When Y₂ScIn [P4/mmm] is calculated with r²SCAN, the reflectance (450 nm) is 39 %, the reflectance (550 nm) is 53 %, the reflectance (633 nm) is 61 % and the reflectance (650 nm) is 60 %. We ran r²SCAN on FeRhAl₂ [P4/mmm] and found that its reflectance (450 nm) is 42 %, its reflectance (550 nm) is 55 %, its reflectance (633 nm) is 63 % and its reflectance (650 nm) is 63 %. When SrLa₅Se₆ [C2/m] is calculated with r²SCAN+rVV10, the reflectance (450 nm) is 9 %, the reflectance (550 nm) is 25 %, the reflectance (633 nm) is 22 % and the reflectance (650 nm) is 24 %. We ran r²SCAN on YZr₂Cu [P4mm] and found that its reflectance (450 nm) is 56 %, its reflectance (550 nm) is 54 %, its reflectance (633 nm) is 62 % and its reflectance (650 nm) is 62 %. When Ta₃Pt₄ [I4/mmm] is calculated with r²SCAN, the reflectance (450 nm) is 55 %, the reflectance (550 nm) is 49 %, the reflectance (633 nm) is 46 % and the reflectance (650 nm) is 47 %. We ran r²SCAN on ZrFePt2 [I4/mmm] and found that its reflectance (450 nm) is 54 %, its reflectance (550 nm) is 54 %, its reflectance (633 nm) is 57 % and its reflectance (650 nm) is 57 %. We ran r²SCAN on Ca2Ni4Ge3Sb [P-4m2] and found that its reflectance (450 nm) is 35 %, its reflectance (550 nm) is 50 %, its reflectance (633 nm) is 56 % and its reflectance (650 nm) is 57 %. We ran r²SCAN on Li₆Eu₂P₅ [I4/mmm] and found that its reflectance (450 nm) is 33 %, its reflectance (550 nm) is 27 %, its reflectance (633 nm) is 25 % and its reflectance (650 nm) is 25 %. We ran r²SCAN on Co₄Ga₃Al [P4/mmm] and found that its reflectance (450 nm) is 42 %, its reflectance (550 nm) is 47 %, its reflectance (633 nm) is 50 % and its reflectance (650 nm) is 50 %. When Ca₂PtCu₄Ge₃ [P4̄m2] is calculated with r²SCAN, the reflectance (450 nm) is 48 %, the reflectance (550 nm) is 60 %, the reflectance (633 nm) is 70 % and the reflectance (650 nm) is 70 %. When Sc₄Pd₂Ga₅ [P2/m] is calculated with r²SCAN, the reflectance (450 nm) is 49 %, the reflectance (550 nm) is 52 %, the reflectance (633 nm) is 60 % and the reflectance (650 nm) is 62 %. We ran r²SCAN on Cs2YHg3F12 [R-3m] and found that its reflectance (450 nm) is 4 %, its reflectance (550 nm) is 5 %, its reflectance (633 nm) is 3 % and its reflectance (650 nm) is 3 %. We ran r²SCAN on Ti₂TaNb₂B₆ [Cmmm] and found that its reflectance (450 nm) is 45 %, its reflectance (550 nm) is 48 %, its reflectance (633 nm) is 50 % and its reflectance (650 nm) is 51 %. When Sc2Pt3 [Fdd2] is calculated with r²SCAN, the reflectance (450 nm) is 54 %, the reflectance (550 nm) is 55 %, the reflectance (633 nm) is 55 % and the reflectance (650 nm) is 54 %. We ran r²SCAN+rVV10 on La₄BBrCl₄ [C2/m] and found that its reflectance (450 nm) is 15 %, its reflectance (550 nm) is 18 %, its reflectance (633 nm) is 18 % and its reflectance (650 nm) is 18 %. When SrYIn₂ [P4/mmm] is calculated with r²SCAN, the reflectance (450 nm) is 67 %, the reflectance (550 nm) is 62 %, the reflectance (633 nm) is 60 % and the reflectance (650 nm) is 59 %. When Y2NiCu [P21/m] is calculated with r²SCAN, the reflectance (450 nm) is 53 %, the reflectance (550 nm) is 56 %, the reflectance (633 nm) is 57 % and the reflectance (650 nm) is 56 %. When Nb8Sn2Ge [C2/m] is calculated with r²SCAN, the reflectance (450 nm) is 52 %, the reflectance (550 nm) is 55 %, the reflectance (633 nm) is 57 % and the reflectance (650 nm) is 57 %. We ran r²SCAN+rVV10 on La₆Se₅S [C2/m] and found that its reflectance (450 nm) is 19 %, its reflectance (550 nm) is 20 %, its reflectance (633 nm) is 43 % and its reflectance (650 nm) is 51 %. When Nb₅MoSb₂ [P4̄m2] is calculated with r²SCAN, the reflectance (450 nm) is 56 %, the reflectance (550 nm) is 60 %, the reflectance (633 nm) is 59 % and the reflectance (650 nm) is 59 %. When SrAu₄Ge₂ [C2/m] is calculated with r²SCAN, the reflectance (450 nm) is 56 %, the reflectance (550 nm) is 58 %, the reflectance (633 nm) is 58 % and the reflectance (650 nm) is 58 %. We ran r²SCAN on Sr₃Al₄ [Immm] and found that its reflectance (450 nm) is 44 %, its reflectance (550 nm) is 43 %, its reflectance (633 nm) is 52 % and its reflectance (650 nm) is 54 %. When La2Ir3AgSb4 [P-4m2] is calculated with r²SCAN, the reflectance (450 nm) is 41 %, the reflectance (550 nm) is 40 %, the reflectance (633 nm) is 40 % and the reflectance (650 nm) is 40 %. We ran r²SCAN on Sc₂Zn₆Ge₃ [P6̄2m] and found that its reflectance (450 nm) is 57 %, its reflectance (550 nm) is 62 %, its reflectance (633 nm) is 62 % and its reflectance (650 nm) is 62 %. When RhPt [C2/m] is calculated with r²SCAN, the reflectance (450 nm) is 76 %, the reflectance (550 nm) is 81 %, the reflectance (633 nm) is 81 % and the reflectance (650 nm) is 81 %. We ran r²SCAN on SrRhAs [I4₁md] and found that its reflectance (450 nm) is 47 %, its reflectance (550 nm) is 48 %, its reflectance (633 nm) is 50 % and its reflectance (650 nm) is 51 %. We ran r²SCAN on Mg₃Pd₂Sn₂ [C2/m] and found that its reflectance (450 nm) is 60 %, its reflectance (550 nm) is 59 %, its reflectance (633 nm) is 60 % and its reflectance (650 nm) is 60 %. We ran r²SCAN on Sc5Rh6Sn [Immm] and found that its reflectance (450 nm) is 32 %, its reflectance (550 nm) is 41 %, its reflectance (633 nm) is 52 % and its reflectance (650 nm) is 53 %. When L21 Rh₂MnAl is calculated with r²SCAN, the reflectance (450 nm) is 50 %, the reflectance (550 nm) is 51 %, the reflectance (633 nm) is 51 % and the reflectance (650 nm) is 52 %. We ran r²SCAN on Ca3Ga2Al3 [P63/mmc] and found that its reflectance (450 nm) is 55 %, its reflectance (550 nm) is 59 %, its reflectance (633 nm) is 54 % and its reflectance (650 nm) is 54 %. We ran r²SCAN+rVV10 on AgMo₆Te₆ [C2/m] and found that its reflectance (450 nm) is 48 %, its reflectance (550 nm) is 42 %, its reflectance (633 nm) is 44 % and its reflectance (650 nm) is 43 %. When Ni₂ZrSn [Fm3̄m] is calculated with r²SCAN, the reflectance (450 nm) is 46 %, the reflectance (550 nm) is 46 %, the reflectance (633 nm) is 42 % and the reflectance (650 nm) is 42 %.